{"compound": "orthorhombic InK3Sb2", "space_group": "Ibam, no. 72", "method": "r2SCAN+rVV10", "unit-cell volume [Å³]": 933.4, "number of atoms in the cell": 24}
{"compound": "monoclinic TiHf2SiGe", "space_group": "Cm, no. 8", "method": "DFT (PBEsol)", "unit-cell volume [Å³]": 348.2, "number of atoms in the cell": 20}
{"compound": "MnP-type iron monoarsenide", "space_group": "Pnma, no. 62", "method": "DFT (PBE)", "unit-cell volume (Z = 4) [Å³]": 108.2}
{"compound": "orthorhombic InCu2", "space_group": "Cmcm, no. 63", "method": "DFT (r2SCAN)", "unit-cell volume (12 atoms) [Å³]": 179.6, "volume per atom [Å³]": 14.97}